Calculations on La3BiO6 (space group P2_1/m, No. 11) with r2SCAN meta-GGA (remark: the crystal is unstable) yield an O2 release energy of 4.12 eV per molecule.